Simulation summary

With OFR2, we obtain for W3GaC2 (P63/mmc, no. 194) a conventional cell volume (Z = 2) of 147.6 Å³.
With DFT-r2SCAN, we obtain for HfTiPd (P4/mmm) a unit cell volume of 105.6 Å³ and a number of formula units Z of 2.